Calculated properties

triclinic C$_{13}$H$_{12}$Cl$_{2}$N$_{2}$OZn (space group P$\bar{1}$, No. 2) | rVV10 (remark: doubtful: the cell isn't fully relaxed) | hole effective mass (harmonic mean over directions): 9.182 m_e
monoclinic ZnPb$_{2}$Se$_{3}$ (space group Cc, No. 9) | PBEsol | hole effective mass (harmonic mean over directions): 0.444 m_e
triclinic Bi$_{3}$Ca$_{3}$As$_{2}$PSeS$_{2}$ (space group P1, No. 1) | GLLB-SC | hole effective mass (harmonic mean over directions): 0.498 m_e
cubic ThCaF$_{6}$ (space group Fm$\bar{3}$m, No. 225) | r²SCAN+D3(BJ) (remark: doubtful) | hole effective mass (harmonic mean over directions): 1.982 m_e
monoclinic sodium hafnate (space group C2/c, No. 15) | PBEsol+U (remark: doubtful) | hole effective mass (harmonic mean over directions): 2.829 m_e
SiO2 (space group P21), +4.5% shear strain between [100] and [010] | LDA | hole effective mass (harmonic mean over directions): 2.286 m_e | ΔE vs. the undeformed cell: 1.971 meV atom⁻¹ | stress in shear: 1.083 GPa
La3YIn4O12 (space group Pm) | HSE06 | hole effective mass (harmonic mean over directions): 0.997 m_e | mixing energy relative to LaInO$_{3}$ and YInO$_{3}$ in the Pnma structure: 5.975 meV atom⁻¹
cubic MnS4Y2 (space group #227), uniaxial [001] strain of +3%, laterally clamped | rSCAN | hole effective mass (harmonic mean over directions): 0.528 m_e | maximum atom-resolved spin moment: 4.400 μ_B
CF3I (space group Cmce), at 1 GPa | LDA | hole effective mass (harmonic mean over directions): 1.472 m_e
monoclinic Zn$_{2}$Cd$_{3}$STe$_{4}$ (space group Cm, No. 8) | vdW-DF3-opt2 | hole effective mass (harmonic mean over directions): 0.150 m_e
tetragonal BiSrCs (space group P4/nmm, No. 129), at 1 GPa | PBEsol+D3(BJ) | hole effective mass (harmonic mean over directions): 0.684 m_e
tetragonal In$_{2}$AgNaTe$_{4}$ (space group I$\bar{4}$2m, No. 121) | r²SCAN+rVV10 | hole effective mass (harmonic mean over directions): 0.293 m_e
cubic BaKP (space group F$\bar{4}$3m, No. 216), -1.2% biaxial strain in the (110) plane | rSCAN (remark: doubtful) | hole effective mass (harmonic mean over directions): 1.283 m_e
C2H14F4O5SeZr (space group P-1) | HSE06+D3(BJ) (remark: doubtful) | hole effective mass (harmonic mean over directions): 7.546 m_e
tetragonal GaCd$_{2}$AuS$_{4}$ (space group I$\bar{4}$2m, No. 121) | mBJ (remark: doubtful) | hole effective mass (harmonic mean over directions): 1.183 m_e
half-Heusler HfPtGe (space group F-43m) | mTASK | hole effective mass (harmonic mean over directions): 0.272 m_e
orthorhombic MoNb$_{2}$O$_{8}$ (space group Cmm2, No. 35), at 7.5 GPa | PBEsol | hole effective mass (harmonic mean over directions): 2.244 m_e
monoclinic Zn$_{3}$CdSeS$_{2}$Te (space group Cm, No. 8) | OFR2 (remark: doubtful) | hole effective mass (harmonic mean over directions): 0.340 m_e
Al2SeSBr2 (space group Pm) | rev-vdW-DF2 (remark: doubtful) | hole effective mass (harmonic mean over directions): 0.978 m_e
monoclinic ZnMg$_{4}$S$_{2}$TeSe$_{2}$ (space group Cm, No. 8) | BEEF-vdW | hole effective mass (harmonic mean over directions): 0.589 m_e | mixing energy relative to Mg$_{4}$ZnS$_{2}$Se$_{3}$ and Mg$_{4}$ZnS$_{2}$Te$_{3}$ in the Imm2 structure: 14.32 meV atom⁻¹
orthorhombic Li$_{2}$K$_{4}$AsSb (space group Amm2, No. 38) | PBEsol | hole effective mass (harmonic mean over directions): 1.803 m_e | G$_{Hill}$: 9.09 GPa | VRH-averaged elastic modulus E: 23.03 GPa | Γ-point frequency of the computational cell's topmost phonon branch: 470.1 cm-1 | ν (Hill average): 0.267 | longitudinal sound speed in the polycrystalline material: 3.477 km s⁻¹
monoclinic C$_{8}$H$_{8}$BrNO$_{2}$ (space group P2$_{1}$, No. 4) | rVV10 (remark: doubtful) | hole effective mass (harmonic mean over directions): 8.919 m_e
Ga4Al4Te3SeS4 (space group P3m1) | r²SCAN+D3(BJ) (remark: doubtful) | hole effective mass (harmonic mean over directions): 0.282 m_e
rhombohedral BiCsSTe (space group R3m, No. 160) | WC (remark: doubtful) | hole effective mass (harmonic mean over directions): 0.668 m_e